[r2SCAN+rVV10] tetragonal Pt4Pd6LiCu [I4/mmm, tetragonal]: cell volume V = 341.1 Å³, number of atoms in the cell = 24
[r2SCAN+U] orthorhombic BaMn3(PO4)3 [Imma, orthorhombic]: cell volume V (76 atoms) = 980.4 Å³